{"compound": "trigonal CaInIrO₆", "space_group": "P-31c", "method": "r2SCAN", "principal component of the electric field gradient at the calcium site [×10²¹ V/m²]": 0.63, "asymmetry parameter of the electric field gradient at Ca": 0.00, "Ca quadrupolar coupling magnitude [MHz]": 0.624, "maximum calcium nuclear quadrupole resonance (NQR) frequency [MHz]": 0.134, "principal component of the electric field gradient at the indium site [×10²¹ V/m²]": 6.22, "asymmetry parameter of the electric field gradient at In": 0.00}
{"compound": "monoclinic Pd₈CuZn₂", "space_group": "C2/m", "method": "r2SCAN", "principal component of the electric field gradient at the copper site [×10²¹ V/m²]": -0.10, "asymmetry parameter of the electric field gradient at Cu": 0.20, "Cu quadrupolar coupling magnitude [MHz]": 0.506, "maximum copper nuclear quadrupole resonance (NQR) frequency [MHz]": 0.254, "principal component of the electric field gradient at the zinc site [×10²¹ V/m²]": -1.53, "asymmetry parameter of the electric field gradient at Zn": 0.32}
{"compound": "trigonal NiRhAsO₆", "space_group": "P-31c", "method": "r2SCAN+U", "principal component of the electric field gradient at the arsenic site [×10²¹ V/m²]": 2.47, "asymmetry parameter of the electric field gradient at As": 0.00, "As quadrupolar coupling magnitude [MHz]": 18.6, "maximum arsenic nuclear quadrupole resonance (NQR) frequency [MHz]": 9.28, "principal component of the electric field gradient at the oxygen site [×10²¹ V/m²]": -9.20, "asymmetry parameter of the electric field gradient at O": 0.39}
{"compound": "triclinic C₁₁H₁₃NO₃S", "space_group": "P-1", "method": "r2SCAN+rVV10", "principal component of the electric field gradient at the nitrogen site [×10²¹ V/m²]": -7.12, "asymmetry parameter of the electric field gradient at N": 0.50, "N quadrupolar coupling magnitude [MHz]": 3.52, "maximum nitrogen nuclear quadrupole resonance (NQR) frequency [MHz]": 3.08, "principal component of the electric field gradient at the sulfur site [×10²¹ V/m²]": 19.3, "asymmetry parameter of the electric field gradient at S": 0.88}
{"compound": "orthorhombic BaAc₂TiN₄", "space_group": "Cmcm", "method": "r2SCAN", "principal component of the electric field gradient at the titanium site [×10²¹ V/m²]": 4.14, "asymmetry parameter of the electric field gradient at Ti": 0.12, "Ti quadrupolar coupling magnitude [MHz]": 24.7, "maximum titanium nuclear quadrupole resonance (NQR) frequency [MHz]": 5.29}
{"compound": "SrLa2SnN", "space_group": "P4/mmm", "method": "r2SCAN+rVV10", "principal component of the electric field gradient at the strontium site [×10²¹ V/m²]": -12.1, "asymmetry parameter of the electric field gradient at Sr": 0.00, "Sr quadrupolar coupling magnitude [MHz]": 89.2, "maximum strontium nuclear quadrupole resonance (NQR) frequency [MHz]": 14.9, "principal component of the electric field gradient at the lanthanum site [×10²¹ V/m²]": -30.2, "asymmetry parameter of the electric field gradient at La": 0.00}
{"compound": "triclinic AuSb₂Xe₂F₁₂", "space_group": "P-1", "method": "r2SCAN+rVV10", "principal component of the electric field gradient at the antimony site [×10²¹ V/m²]": 10.1, "asymmetry parameter of the electric field gradient at Sb": 0.10, "Sb quadrupolar coupling magnitude [MHz]": 133, "maximum antimony nuclear quadrupole resonance (NQR) frequency [MHz]": 39.9, "principal component of the electric field gradient at the xenon site [×10²¹ V/m²]": 76.0, "asymmetry parameter of the electric field gradient at Xe": 0.08}
{"compound": "tetragonal VFe₆Co", "space_group": "P4/mmm", "method": "r2SCAN", "principal component of the electric field gradient at the vanadium site [×10²¹ V/m²]": 0.26, "asymmetry parameter of the electric field gradient at V": 0.00, "V quadrupolar coupling magnitude [MHz]": 0.324, "maximum vanadium nuclear quadrupole resonance (NQR) frequency [MHz]": 0.069, "principal component of the electric field gradient at the cobalt site [×10²¹ V/m²]": -0.42, "asymmetry parameter of the electric field gradient at Co": 0.00}
{"compound": "Sc3Ru3GaGe2", "space_group": "P-62m", "method": "r2SCAN", "principal component of the electric field gradient at the scandium site [×10²¹ V/m²]": -2.15, "asymmetry parameter of the electric field gradient at Sc": 0.55, "Sc quadrupolar coupling magnitude [MHz]": 11.5, "maximum scandium nuclear quadrupole resonance (NQR) frequency [MHz]": 2.38, "principal component of the electric field gradient at the ruthenium site [×10²¹ V/m²]": 6.54, "asymmetry parameter of the electric field gradient at Ru": 0.00}
{"compound": "hexagonal Sr₂LaPd₉", "space_group": "P6₃/mmc", "method": "r2SCAN", "principal component of the electric field gradient at the strontium site [×10²¹ V/m²]": 0.57, "asymmetry parameter of the electric field gradient at Sr": 0.00, "Sr quadrupolar coupling magnitude [MHz]": 4.21, "maximum strontium nuclear quadrupole resonance (NQR) frequency [MHz]": 0.701, "principal component of the electric field gradient at the lanthanum site [×10²¹ V/m²]": 12.9, "asymmetry parameter of the electric field gradient at La": 0.00}
{"compound": "monoclinic La₂Ni₃Zn₂", "space_group": "C2/m", "method": "r2SCAN", "principal component of the electric field gradient at the lanthanum site [×10²¹ V/m²]": 8.94, "asymmetry parameter of the electric field gradient at La": 0.06, "La quadrupolar coupling magnitude [MHz]": 44.5, "maximum lanthanum nuclear quadrupole resonance (NQR) frequency [MHz]": 9.54, "principal component of the electric field gradient at the zinc site [×10²¹ V/m²]": 4.56, "asymmetry parameter of the electric field gradient at Zn": 0.81}
{"compound": "monoclinic Ca₂Pt₂Sn", "space_group": "C2/c", "method": "r2SCAN", "principal component of the electric field gradient at the calcium site [×10²¹ V/m²]": 2.51, "asymmetry parameter of the electric field gradient at Ca": 0.93, "Ca quadrupolar coupling magnitude [MHz]": 2.48, "maximum calcium nuclear quadrupole resonance (NQR) frequency [MHz]": 0.481, "principal component of the electric field gradient at the tin site [×10²¹ V/m²]": -5.38, "asymmetry parameter of the electric field gradient at Sn": 0.30}
{"compound": "PdSi", "space_group": "P4/nmm", "method": "r2SCAN", "principal component of the electric field gradient at the palladium site [×10²¹ V/m²]": -4.30, "asymmetry parameter of the electric field gradient at Pd": 0.00, "Pd quadrupolar coupling magnitude [MHz]": 68.6, "maximum palladium nuclear quadrupole resonance (NQR) frequency [MHz]": 20.6, "principal component of the electric field gradient at the silicon site [×10²¹ V/m²]": -3.43, "asymmetry parameter of the electric field gradient at Si": 0.00}
{"compound": "monoclinic Na₂Cu₂MnS₄", "space_group": "C2/m", "method": "r2SCAN", "principal component of the electric field gradient at the sodium site [×10²¹ V/m²]": -0.37, "asymmetry parameter of the electric field gradient at Na": 0.25, "Na quadrupolar coupling magnitude [MHz]": 0.928, "maximum sodium nuclear quadrupole resonance (NQR) frequency [MHz]": 0.469, "principal component of the electric field gradient at the copper site [×10²¹ V/m²]": -3.69, "asymmetry parameter of the electric field gradient at Cu": 0.79}
{"compound": "hexagonal ScAuAl", "space_group": "P-62m", "method": "r2SCAN", "principal component of the electric field gradient at the scandium site [×10²¹ V/m²]": -1.87, "asymmetry parameter of the electric field gradient at Sc": 0.82, "Sc quadrupolar coupling magnitude [MHz]": 9.94, "maximum scandium nuclear quadrupole resonance (NQR) frequency [MHz]": 1.97, "principal component of the electric field gradient at the aluminum site [×10²¹ V/m²]": -0.86, "asymmetry parameter of the electric field gradient at Al": 0.47}
{"compound": "cubic Li₆NBr₃", "space_group": "Fm-3m", "method": "r2SCAN", "principal component of the electric field gradient at the lithium site [×10²¹ V/m²]": -0.46, "asymmetry parameter of the electric field gradient at Li": 0.00, "Li quadrupolar coupling magnitude [MHz]": 0.440, "maximum lithium nuclear quadrupole resonance (NQR) frequency [MHz]": 0.220, "principal component of the electric field gradient at the nitrogen site [×10²¹ V/m²]": 0.00}